Computed values

Within r2SCAN, Ti2VFe4Al (P4/mmm, no. 123) is found to have a conventional cell volume of 96.16 Å³ and a number of atoms in the cell of 8. high quartz (SiO2) was studied in r2SCAN, where its conventional cell volume (9 atoms) equals 122.8 Å³. Within r2SCAN, Ge3InO (Cmcm) is found to have a conventional cell volume (20 atoms) of 375.0 Å³. Within OFR2, Tl2BaPtO4 (I-4m2, no. 119) is found to have a conventional cell volume (16 atoms) of 275.6 Å³ and a volume per atom of 17.22 Å³. Within PBEsol, Hf3TiSi4 (Cmmm, no. 65) is found to have a conventional cell volume (16 atoms) of 287.6 Å³. Within PBEsol, InAlO3 (R-3) is found to have a conventional cell volume (hexagonal axes) of 316.8 Å³ and a number of atoms in the cell of 30. Li3CuAg4 (I4/mmm, no. 139) was studied in r2SCAN, where its conventional cell volume (Z = 2) equals 241.0 Å³. Within r2SCAN+rVV10, C8H12I2N4Se2 (P-1, no. 2) is found to have a conventional cell volume of 740.9 Å³, a number of formula units Z of 2 and a volume per atom of 13.23 Å³. Mg3ZnAl (C2/m, no. 12) was studied in PET-OMat-S (machine-learned potential), where its conventional cell volume equals 406.5 Å³, its number of formula units Z equals 4 and its volume per atom equals 20.32 Å³. cubic Mg2Si was studied in PET-OMat-S (machine-learned potential), where its conventional cell volume equals 258.0 Å³ and its number of formula units Z equals 4. Li2CeAs2 (P-3m1, no. 164) was studied in r2SCAN, where its conventional cell volume equals 107.8 Å³ and its number of atoms in the cell equals 5. Within r2SCAN, Cs3Al3OSe4S (P-1, no. 2) is found to have a conventional cell volume of 785.5 Å³ and a number of atoms in the cell of 24. Within PET-OMat-S (machine-learned potential), Pb3SeTe2 (P-3m1, no. 164) is found to have a conventional cell volume (Z = 1) of 201.3 Å³. Within r2SCAN, Ti2RuO6 (P2_1/c, no. 14) is found to have a conventional cell volume (72 atoms) of 743.8 Å³. CePdAl3 (I4mm, no. 107) was studied in r2SCAN+D3(BJ), where its conventional cell volume (10 atoms) equals 191.7 Å³. MgTiCuIn (P4mm, no. 99) was studied in AM05, where its conventional cell volume equals 69.05 Å³ and its number of atoms in the cell equals 4. Within MACE-MPA-0 (machine-learned potential), Hf2VPd2 (I4/mmm) is found to have a conventional cell volume of 174.5 Å³ and a number of atoms in the cell of 10. Within PET-OMAD-S (machine-learned potential), Al5AsSb4 (R3m, no. 160) is found to have a conventional cell volume (hexagonal axes) of 835.3 Å³ and a number of formula units Z of 3. Hf5TiSn2 (I4/mmm) was studied in PET-OMat-S (machine-learned potential), where its conventional cell volume equals 339.2 Å³ and its number of formula units Z equals 2. Within HSE06, RbNaCuP (P2_1/m, no. 11) is found to have a conventional cell volume (8 atoms) of 213.0 Å³. Y3Sc2Ge3 (Cm, no. 8) was studied in r2SCAN, where its conventional cell volume (32 atoms) equals 740.5 Å³. Li3V5O10 (P-1) was studied in r2SCAN+U, where its conventional cell volume (18 atoms) equals 181.3 Å³ and its volume per atom equals 10.07 Å³. Zr6RuSe (P-1, no. 2) was studied in MACE-MPA-0 (machine-learned potential), where its conventional cell volume equals 172.6 Å³, its number of formula units Z equals 1 and its volume per atom equals 21.58 Å³. PdCu5Sn6 (P-3m1, no. 164) was studied in PBEsol, where its conventional cell volume equals 221.8 Å³ and its number of atoms in the cell equals 12. Within r2SCAN, Nd2ThPt2 (R-3) is found to have a conventional cell volume (hexagonal axes) of 1195 Å³ and a number of atoms in the cell of 45. Within r2SCAN+rVV10, Y4SnSbTe2 (P2/m, no. 10) is found to have a conventional cell volume of 236.6 Å³, a number of atoms in the cell of 8 and a volume per atom of 29.57 Å³. GeSnS3Se (Pm, no. 6) was studied in r2SCAN+D3(BJ), where its conventional cell volume equals 132.7 Å³ and its number of formula units Z equals 1. Pd2AuH2 (I4/mmm) was studied in r2SCAN, where its conventional cell volume equals 108.1 Å³ and its number of atoms in the cell equals 10. Fe6Al2B (P-62m, no. 189) was studied in r2SCAN, where its conventional cell volume (9 atoms) equals 103.7 Å³. Sc2VAlO6 (R3, no. 146) was studied in r2SCAN, where its conventional cell volume (hexagonal axes) equals 309.9 Å³ and its number of formula units Z equals 3. Within r2SCAN, ScNi2Si3 (I4/mmm) is found to have a conventional cell volume (Z = 4) of 337.1 Å³ and a volume per atom of 14.05 Å³. palmierite-type Ba3Nb2O8 was studied in HSE06, where its conventional cell volume (hexagonal axes) equals 682.5 Å³ and its number of atoms in the cell equals 39.